{"compound": "L12 Ag₃In", "system": "-1.5% biaxial strain in the (001) plane, other dimensions held", "method": "MACE-MPA-0 (machine-learned potential)", "frequency of the lowest Γ-point optical mode (negative values denote imaginary frequencies) [cm-1]": 88.17}
{"compound": "Co-Ag-Al compound CoAgAl₃", "space_group": "P3m1", "method": "PBEsol", "frequency of the lowest Γ-point optical mode (negative values denote imaginary frequencies) [cm-1]": 146.6, "phonon-limited in-plane resistivity ρab at room temperature [μΩ·cm]": 6.443, "phonon contribution to the c-axis resistivity at room temperature [μΩ·cm]": 11.28, "λep": 0.142, "mean free path le of conduction electrons at room temperature [nm]": 23.70}
{"compound": "trigonal Te", "space_group": "P3121", "system": "+4.5% shear strain between [1-100] and [0001]", "method": "optB88-vdW", "frequency of the lowest Γ-point optical mode (negative values denote imaginary frequencies) [cm-1]": 76.40}
{"compound": "CsCl-type LiAg", "space_group": "Pm-3m", "system": "-1% biaxial strain in the (110) plane", "method": "PBEsol", "frequency of the lowest Γ-point optical mode (negative values denote imaginary frequencies) [cm-1]": 335.8, "λep": 0.390, "mean free path le of conduction electrons at room temperature [nm]": 14.83}
{"compound": "nickel silicide (NiSi₂)", "space_group": "Fm3̄m", "system": "at 4 GPa", "method": "PBE", "frequency of the lowest Γ-point optical mode (negative values denote imaginary frequencies) [cm-1]": 316.9}
{"compound": "Re-Ga compound Re₃Ga", "space_group": "Pm3̄n", "method": "PBEsol", "frequency of the lowest Γ-point optical mode (negative values denote imaginary frequencies) [cm-1]": 59.16}
{"compound": "NbMoSiC", "space_group": "P6̄m2", "method": "SevenNet-0 (machine-learned potential)", "frequency of the lowest Γ-point optical mode (negative values denote imaginary frequencies) [cm-1]": 75.63}
{"compound": "CdCo₂SiO₆", "space_group": "P3̄m1", "method": "MACE-MPA-0 (machine-learned potential)", "remark": "doubtful: it relaxed to a cell whose proportions differ from the given one's by over 8%", "frequency of the lowest Γ-point optical mode (negative values denote imaginary frequencies) [cm-1]": -186.0}
{"compound": "Nb3Ru2Al", "space_group": "P4/mmm", "method": "PBEsol", "frequency of the lowest Γ-point optical mode (negative values denote imaginary frequencies) [cm-1]": 90.63, "phonon-limited in-plane resistivity ρab at room temperature [μΩ·cm]": 32.41, "phonon contribution to the c-axis resistivity at room temperature [μΩ·cm]": 101.7, "λep": 0.755, "mean free path le of conduction electrons at room temperature [nm]": 3.893}
{"compound": "half-Heusler TiNiSi", "method": "PBEsol", "frequency of the lowest Γ-point optical mode (negative values denote imaginary frequencies) [cm-1]": 304.1}
{"compound": "calcite-type MgCO₃", "system": "-1% biaxial strain in the (0001) plane", "lab value": "unstrained MgCO3 (magnesite, R-3c): thermal conductivity 5.83 W/(m K), thermal conductivity 5.83 W/(m K) (polycrystal, 298 K, average over crystal orientations)", "method": "PBEsol", "frequency of the lowest Γ-point optical mode (negative values denote imaginary frequencies) [cm-1]": 213.7, "mean κ_lat (T = 300 K) [W/(m·K)]": 16.88, "phonon thermal conductivity perpendicular to the c-axis at room temperature [W/(m·K)]": 16.82, "c-axis lattice thermal conductivity at room temperature [W/(m·K)]": 17.00, "directionally averaged lattice thermal conductivity at room temperature without isotope scattering [W/(m·K)]": 17.20}
{"compound": "titanium molybdenum nitride (TiMoN₂)", "space_group": "Imm2", "method": "PET-MAD-S 1.6 (machine-learned potential)", "frequency of the lowest Γ-point optical mode (negative values denote imaginary frequencies) [cm-1]": 238.8}
{"compound": "MgZr2N3Cl", "space_group": "P4/mmm", "method": "PBEsol", "frequency of the lowest Γ-point optical mode (negative values denote imaginary frequencies) [cm-1]": 65.07}
{"compound": "HfSiC₂", "space_group": "P6₃mc", "method": "PET-OMAD-S (machine-learned potential)", "frequency of the lowest Γ-point optical mode (negative values denote imaginary frequencies) [cm-1]": 44.49}
{"compound": "SrCu2As2", "space_group": "I4/mmm", "method": "PBEsol", "frequency of the lowest Γ-point optical mode (negative values denote imaginary frequencies) [cm-1]": -50.08}
{"compound": "wurtzite ZnO", "space_group": "P6₃mc", "system": "+2.25% uniaxial strain along [0001], other dimensions held", "method": "MACE-MPA-0 (machine-learned potential)", "frequency of the lowest Γ-point optical mode (negative values denote imaginary frequencies) [cm-1]": 93.07}
{"compound": "W-Ta compound W₃Ta", "space_group": "P4₂/mmc", "method": "r2SCAN", "frequency of the lowest Γ-point optical mode (negative values denote imaginary frequencies) [cm-1]": 104.5}
{"compound": "β-Sn", "space_group": "I41/amd", "method": "PBEsol", "frequency of the lowest Γ-point optical mode (negative values denote imaginary frequencies) [cm-1]": 44.74}
{"compound": "L12 ScGa₃", "system": "-2.25% biaxial strain in the (111) plane", "method": "PBEsol", "frequency of the lowest Γ-point optical mode (negative values denote imaginary frequencies) [cm-1]": 130.8, "phonon-limited in-plane resistivity ρab at room temperature [μΩ·cm]": 11.71, "phonon contribution to the c-axis resistivity at room temperature [μΩ·cm]": 10.98, "mean free path le of conduction electrons at room temperature [nm]": 9.384}
{"compound": "antifluorite Rb₂S", "system": "+1.2% biaxial strain in the (110) plane", "method": "PBEsol", "frequency of the lowest Γ-point optical mode (negative values denote imaginary frequencies) [cm-1]": 80.23, "mean κ_lat (T = 300 K) [W/(m·K)]": 2.295, "directionally averaged lattice thermal conductivity at room temperature without isotope scattering [W/(m·K)]": 2.308}
{"compound": "Li2CuP", "space_group": "P63/mmc", "method": "PET-OMAD-S (machine-learned potential)", "frequency of the lowest Γ-point optical mode (negative values denote imaginary frequencies) [cm-1]": -92.20}
{"compound": "La₂O₂Te", "space_group": "I4/mmm", "system": "+3% biaxial strain in the (001) plane", "method": "PBEsol", "frequency of the lowest Γ-point optical mode (negative values denote imaginary frequencies) [cm-1]": 64.28, "mean κ_lat (T = 300 K) [W/(m·K)]": 5.289, "phonon thermal conductivity perpendicular to the c-axis at room temperature [W/(m·K)]": 6.438, "c-axis lattice thermal conductivity at room temperature [W/(m·K)]": 2.990, "directionally averaged lattice thermal conductivity at room temperature without isotope scattering [W/(m·K)]": 5.380}
{"compound": "niobium titanium tantalum oxide (Nb₂TiTaO₈)", "space_group": "Pmmm", "method": "PET-OMat-S (machine-learned potential)", "frequency of the lowest Γ-point optical mode (negative values denote imaginary frequencies) [cm-1]": 19.14}
{"compound": "TiTaCSi", "space_group": "R3m", "method": "MACE-MPA-0 (machine-learned potential)", "frequency of the lowest Γ-point optical mode (negative values denote imaginary frequencies) [cm-1]": 135.8}
{"compound": "TaNbCN", "space_group": "P3m1", "method": "PBEsol", "frequency of the lowest Γ-point optical mode (negative values denote imaginary frequencies) [cm-1]": 98.67}
{"compound": "wurtzite BAs", "method": "PBEsol", "frequency of the lowest Γ-point optical mode (negative values denote imaginary frequencies) [cm-1]": 130.2, "average ε∞": 9.716}
{"compound": "rock-salt HfN", "space_group": "Fm-3m", "system": "+1% uniaxial strain along [001]", "lab value": "unstrained HfN (cubic, Fm-3m): resistivity 33 μΩ cm (298 K)", "method": "PBEsol", "frequency of the lowest Γ-point optical mode (negative values denote imaginary frequencies) [cm-1]": 474.5, "phonon-limited in-plane resistivity ρab at room temperature [μΩ·cm]": 11.13, "phonon contribution to the c-axis resistivity at room temperature [μΩ·cm]": 12.54, "λep": 0.738, "mean free path le of conduction electrons at room temperature [nm]": 5.836}
{"compound": "hexagonal WC", "space_group": "P-6m2", "system": "+1.5% biaxial strain in the (10-10) plane", "method": "r2SCAN", "frequency of the lowest Γ-point optical mode (negative values denote imaginary frequencies) [cm-1]": 524.7}
{"compound": "2H-MoSSe", "system": "+1% biaxial strain in the (0001) plane", "method": "rev-vdW-DF2", "frequency of the lowest Γ-point optical mode (negative values denote imaginary frequencies) [cm-1]": 27.27, "mean κ_lat (T = 300 K) [W/(m·K)]": 38.44, "phonon thermal conductivity perpendicular to the c-axis at room temperature [W/(m·K)]": 55.89, "c-axis lattice thermal conductivity at room temperature [W/(m·K)]": 3.537, "directionally averaged lattice thermal conductivity at room temperature without isotope scattering [W/(m·K)]": 43.37}
{"compound": "B1 PbSe", "system": "-2.4% biaxial strain in the (001) plane, other dimensions held", "method": "GFN1-xTB (tight binding)", "frequency of the lowest Γ-point optical mode (negative values denote imaginary frequencies) [cm-1]": -57.56}
{"compound": "B2 PdCu", "space_group": "Pm-3m", "system": "+2% uniaxial strain along [110], other dimensions held", "method": "MACE-MPA-0 (machine-learned potential)", "frequency of the lowest Γ-point optical mode (negative values denote imaginary frequencies) [cm-1]": 179.2}
{"compound": "TiAl2Ru3", "space_group": "P4/mmm", "method": "MACE-MPA-0 (machine-learned potential)", "frequency of the lowest Γ-point optical mode (negative values denote imaginary frequencies) [cm-1]": 115.8}